Computed values

Compound	Symmetry	Theory	Result
triclinic BaV₁₃O₁₈	No. 2	r2SCAN+U	unit cell volume (32 atoms) 344.0 Å³
monoclinic La₂MnRuO₆	No. 14	r2SCAN+U	unit cell volume (20 atoms) 255.2 Å³
rhombohedral SnSi₇C₃Ge₅	No. 160	r2SCAN+rVV10	volume of the unit cell (hexagonal axes) 845.6 Å³; number of atoms in the cell 48
rhombohedral Rh₂CoCuAl₄	No. 166	HSE06	unit cell volume (hexagonal axes) 305.6 Å³; number of atoms in the cell 24; volume per atom 12.73 Å³
rhombohedral V₃Mo₃Ni₂	No. 155	r2SCAN	volume of the conventional unit cell (hexagonal axes, 24 atoms) 323.0 Å³
monoclinic Li₂PdO₃	No. 12	r2SCAN	unit cell volume (Z = 4) 215.8 Å³
tetragonal CdZnTe₂	No. 115	Stillinger-Weber (force field)	unit-cell volume 124.2 Å³; number of atoms in the cell 4
rhombohedral PbCd₃Se₄	No. 160	PBEsol	cell volume V (hexagonal axes) 732.7 Å³; number of formula units Z 3
monoclinic KAuCl₂	No. 12	PBEsol	volume of the unit cell (8 atoms) 300.9 Å³
hexagonal Y₃CoAl₃Si₂	No. 189	HSE06	cell volume V (9 atoms) 167.9 Å³; volume per atom 18.66 Å³
Cs2SnPbBr3Cl3	Pmmm	PBEsol	cell volume 370.5 Å³; number of atoms in the cell 10
hexagonal Li2O2	P63/mmc	HSE06	unit cell volume (8 atoms) 64.00 Å³; volume per atom 8.000 Å³